DFT results

Task: estimate the r2SCAN+rVV10 result for monoclinic C5H3BrN2S (space group P21/c).
Answer: S 3p PDOS per atom integrated over occupied states 3.8, centroid of the occupied S 3p PDOS (E_VBM = 0) -3.80 eV, Br 4p PDOS per atom integrated over occupied states 5.0 and centroid of the occupied Br 4p PDOS (E_VBM = 0) -3.17 eV

Task: estimate the r2SCAN+rVV10 with HSE06 band edges result for Se vacancy in Cd4Te3Se (space group Pmm2) (remark: further charges may be stable).
Answer: ZPL position for hole capture by a center of charge +1 1.12 eV and classical barrier height Eb for nonradiative h⁺ capture at q = +1 0.00 eV